Simulation summary

DFT (r2SCAN) predicts that Mn on Si's site in amorphous Si3N4 (mean over sites) (remark: the same calculation in HSE06 failed its lab check in oxides; a learned potential made the glass) has an ε(+1/0) − E<sub>v</sub> of -0.01 eV, an ε(0/-1) − E<sub>v</sub> of 0.89 eV and an ε(-1/-2) − E<sub>v</sub> of 2.09 eV.